HSE06 predicts that Mn7Sn(PO4)12 (P1) has a calculated minimum vertical gap between the valence and conduction bands of 0.44 eV.
HSE06 gives GeLiSbTe3 (P2_1/m, No. 11) a calculated minimum vertical gap between the valence and conduction bands of 0.99 eV, a calculated band gap with SOC of 0.60 eV, a ρ_calc of 5.83 g/cm³ and an energy relative to competing phases of 38 meV/atom.
r2SCAN predicts that beta-BiB3O6 (P21/c) (no spin) has a calculated minimum vertical gap between the valence and conduction bands of 3.82 eV.
HSE06 gives the cobalt manganese protactinium oxide Co2MnPaO6 (P1, No. 1) a calculated minimum vertical gap between the valence and conduction bands of 2.91 eV and a calculated band gap with SOC of 2.65 eV.